| Formula | Symmetry | System | Theory | Magnetic-ion character at the poorer band edge in DMFT, set to 0 if gapless or if a wide band determines the gap [%] |
|---|---|---|---|---|
| Co6Ga | R-3, #148 | double counting: fixed, bands: pbesol, kelvin: 600 | PBEsol+DMFT at 600 K with a fixed double counting | 0.00 |
| Zr3VO | Pm-3m, #221 | - | PBEsol+DMFT at 600 K with a fixed double counting | 0.00 |
| LiCa6Ni5N6 | Pmmm | double counting: fixed, bands: pbesol, kelvin: 600 | PBEsol+DMFT at 600 K with a fixed double counting | 0.00 |
| VGa | P4/mmm, #123 | double counting: fixed, bands: r2scan, kelvin: 600 | r2SCAN+DMFT at 600 K with a fixed double counting | 0.00 |
| MnFe6Si | Cmmm, #65 | - | r2SCAN+DMFT at 600 K with a fixed double counting | 0.00 |
| Fe4In4Th8As3PO20 | P4mm, #99 | double counting: following, bands: r2scan, kelvin: 600 | r2SCAN+DMFT at 600 K | 0.00 |
| HfV2Ga4 | I4/mmm, #139 | - | PBEsol+DMFT at 600 K with a fixed double counting | 0.00 |